{"compound": "monoclinic TiAs₂Te₆", "space_group": "C2/m", "method": "r2SCAN+rVV10", "bare conduction-electron plasma energy Ep [eV]": 3.57, "minimum unscreened plasma energy over polarizations [eV]": 2.24, "ħω of the lowest plasmon [eV]": 17.81, "solar absorptance of an opaque sample [%]": 43, "fraction of daylight transmitted by a 10-nm-thick film [%]": 22, "energy width ΔE of the hyperbolic window [eV]": 0.08}
{"compound": "rock-salt lutetium monotelluride", "method": "r2SCAN+rVV10", "bare conduction-electron plasma energy Ep [eV]": 6.21, "ħω of the lowest plasmon [eV]": 2.66, "energy width of the transparent range above the plasmon [eV]": 0.00, "LSPR quality factor −ε′/ε″ (λ = 633 nm)": 0.72, "solar absorptance of an opaque sample [%]": 40, "fraction of daylight transmitted by a 10-nm-thick film [%]": 63}
{"compound": "tetragonal InZr₆Mg", "space_group": "P4/mmm", "method": "r²SCAN", "bare conduction-electron plasma energy Ep [eV]": 2.93, "ħω of the lowest plasmon [eV]": 15.78, "LSPR quality factor −ε′/ε″ (λ = 633 nm)": 0.28, "solar absorptance of an opaque sample [%]": 38, "fraction of daylight transmitted by a 10-nm-thick film [%]": 24, "energy width ΔE of the hyperbolic window [eV]": 0.00}
{"compound": "orthorhombic Al₂AuCu", "space_group": "Pmm2", "method": "r²SCAN", "bare conduction-electron plasma energy Ep [eV]": 6.38, "minimum unscreened plasma energy over polarizations [eV]": 5.93, "ħω of the lowest plasmon [eV]": 16.47, "LSPR quality factor −ε′/ε″ (λ = 633 nm)": 0.60, "solar absorptance of an opaque sample [%]": 28, "fraction of daylight transmitted by a 10-nm-thick film [%]": 16}
{"compound": "rhombohedral Zn₁₇ZrHf", "space_group": "R3m", "method": "r²SCAN", "bare conduction-electron plasma energy Ep [eV]": 3.93, "minimum unscreened plasma energy over polarizations [eV]": 3.71, "ħω of the lowest plasmon [eV]": 13.26, "solar absorptance of an opaque sample [%]": 41, "fraction of daylight transmitted by a 10-nm-thick film [%]": 15, "energy width ΔE of the hyperbolic window [eV]": 0.00}
{"compound": "tetragonal Ga₄IrRh", "space_group": "I4₁/amd", "method": "r²SCAN", "bare conduction-electron plasma energy Ep [eV]": 7.12, "ħω of the lowest plasmon [eV]": 15.62, "LSPR quality factor −ε′/ε″ (λ = 633 nm)": 1.0, "solar absorptance of an opaque sample [%]": 28, "fraction of daylight transmitted by a 10-nm-thick film [%]": 37, "energy width ΔE of the hyperbolic window [eV]": 0.00}
{"compound": "orthorhombic Rh₂As", "space_group": "Pnma", "method": "r²SCAN", "bare conduction-electron plasma energy Ep [eV]": 2.61, "minimum unscreened plasma energy over polarizations [eV]": 2.36, "ħω of the lowest plasmon [eV]": 23.39, "solar absorptance of an opaque sample [%]": 46, "fraction of daylight transmitted by a 10-nm-thick film [%]": 22, "energy width ΔE of the hyperbolic window [eV]": 0.00}
{"compound": "tetragonal PdRhTa₂", "space_group": "I4/mmm", "method": "r²SCAN", "bare conduction-electron plasma energy Ep [eV]": 6.69, "minimum unscreened plasma energy over polarizations [eV]": 6.59, "ħω of the lowest plasmon [eV]": 14.44, "LSPR quality factor −ε′/ε″ (λ = 633 nm)": 0.27, "solar absorptance of an opaque sample [%]": 35, "fraction of daylight transmitted by a 10-nm-thick film [%]": 17}
{"compound": "tetragonal Ir₅TaSc₂B₂", "space_group": "P4/mbm", "method": "r²SCAN", "bare conduction-electron plasma energy Ep [eV]": 4.60, "minimum unscreened plasma energy over polarizations [eV]": 1.13, "ħω of the lowest plasmon [eV]": 21.52, "solar absorptance of an opaque sample [%]": 44, "fraction of daylight transmitted by a 10-nm-thick film [%]": 18, "energy width ΔE of the hyperbolic window [eV]": 1.25}
{"compound": "Y4Pt3", "space_group": "R-3", "method": "r²SCAN", "bare conduction-electron plasma energy Ep [eV]": 2.13, "minimum unscreened plasma energy over polarizations [eV]": 2.04, "ħω of the lowest plasmon [eV]": 11.89, "LSPR quality factor −ε′/ε″ (λ = 633 nm)": 0.36, "solar absorptance of an opaque sample [%]": 42, "fraction of daylight transmitted by a 10-nm-thick film [%]": 32}
{"compound": "trigonal Ga₂Pd₂CaSr", "space_group": "P3̄m1", "method": "r²SCAN", "bare conduction-electron plasma energy Ep [eV]": 5.56, "minimum unscreened plasma energy over polarizations [eV]": 3.34, "ħω of the lowest plasmon [eV]": 11.31, "LSPR quality factor −ε′/ε″ (λ = 633 nm)": 1.9, "solar absorptance of an opaque sample [%]": 30}
{"compound": "tetragonal Ni₂CaSiP", "space_group": "I4mm", "method": "r²SCAN", "bare conduction-electron plasma energy Ep [eV]": 4.46, "minimum unscreened plasma energy over polarizations [eV]": 4.20, "ħω of the lowest plasmon [eV]": 2.14, "energy width of the transparent range above the plasmon [eV]": 0.00, "LSPR quality factor −ε′/ε″ (λ = 633 nm)": 0.08, "solar absorptance of an opaque sample [%]": 46}